DFT results

A (01-15)-oriented surface of Ti₉MgSc₈B₃₆ (No. 166) was studied in DFT (r2SCAN), where its E_surf equals 3.24 J m⁻². A (10-13)-oriented surface of hP12-tungsten diboride was studied in DFT (r2SCAN), where its E_surf equals 2.50 J m⁻². A (110)-oriented surface of Ta₂Sc₂Sr₃BaO₁₂ (No. 201) was studied in DFT (r2SCAN), where its E_surf equals 1.44 J m⁻². A (111)-oriented surface of InCu₄Ca (No. 216) was studied in DFT (r2SCAN), where its E_surf equals 1.13 J m⁻².